formula; space group; method; E_form [eV per atom]
YAgAu2; P4/mmm; GGA-PBEsol; -0.45